Calculated properties

Task: estimate the r²SCAN+U result for Li₅Fe₃O₈ (space group C2).
Answer: density 3.98 g/cm³ and energy relative to competing phases 16 meV per atom

Q: What does DFT (LDA) give for AgMg₂AlTe₄ (space group I4̄2m) (at 1.5 GPa)?
A: The volume is 30.2 Å³ per atom.

Task: estimate the r²SCAN+rVV10 result for Mg₂Te₃ (space group C2/c) (remark: without LO-TO splitting).
Answer: maximum zone-center phonon frequency (no LO-TO splitting) 239 cm⁻¹

Task: estimate the hybrid DFT (HSE06) result for Sc₃BeC₂H₂F (space group P6₃mc).
Answer: computed E_g 0.83 eV